Calculated properties

We ran rev-vdW-DF2 on C₄GePb₅ (R3m, #160) and found that its unit cell volume (hexagonal axes) is 641.8 Å³, its number of formula units Z is 3 and its volume per atom is 21.39 Å³.

When CHfNbSb (P6₃mc, #186) is calculated with r2SCAN+rVV10, the unit cell volume (8 atoms) is 132.8 Å³ and the volume per atom is 16.60 Å³.